monoclinic SrCaRu4Ga10 (C2/m) | r2SCAN | mean separation ⟨d⟩ between strontium and its 20 closest neighbors: 3.529 Å | mean separation ⟨d⟩ between calcium and its 20 closest neighbors: 3.537 Å